DFT results

[PBE] Hg2CrO4 (space group I4/mmm): volume of the unit cell = 183.1 Å³, number of formula units Z = 2
[r²SCAN+rVV10] BaSnH (space group Cmcm): volume of the unit cell = 321.8 Å³, number of atoms in the cell = 12, volume per atom = 26.82 Å³
[SevenNet-l3i5 (machine-learned potential)] W2Mo5 (space group C2/m): cell volume (Z = 2) = 224.4 Å³
[r2SCAN] Li2ZnHfO4 (space group P2/c): unit cell volume = 158.4 Å³, number of atoms in the cell = 16
[r2SCAN] CoSbSe (space group P2/m): unit cell volume (6 atoms) = 113.2 Å³
[PET-OMAD-S (machine-learned potential)] AlSb (space group F-43m): cell volume (8 atoms) = 233.2 Å³
[PBE] TiSi2O6 (space group C2): unit cell volume = 276.3 Å³, number of formula units Z = 2
[PBE] ScBi2AlO6 (space group R3): unit cell volume (hexagonal axes, 30 atoms) = 492.4 Å³
[PBE] Sr3MgPtO6 (space group R-3c): unit cell volume (hexagonal axes) = 920.8 Å³, number of formula units Z = 6
[r2SCAN] CeZrN2Se (space group P3m1): cell volume = 84.95 Å³, number of formula units Z = 1, volume per atom = 16.99 Å³
[HISS+SOC] Zr8FeNiCo2 (space group P422): unit cell volume = 221.8 Å³, number of atoms in the cell = 12
[LDA] NbPd (space group Pmma): cell volume (Z = 2) = 61.88 Å³
[rVV10+U] Pb2ZnO2BrCl (space group Cm): unit cell volume = 300.8 Å³, number of atoms in the cell = 14
[GFN1-xTB (tight binding)] PdAg8 (space group I4/mmm): volume of the unit cell (18 atoms) = 334.0 Å³
[PET-OMat-S (machine-learned potential)] AlB2-type HfB2: volume of the conventional unit cell (Z = 1) = 29.86 Å³
[PBEsol] InAlBSb3 (space group Pmn21): cell volume = 316.6 Å³, number of formula units Z = 2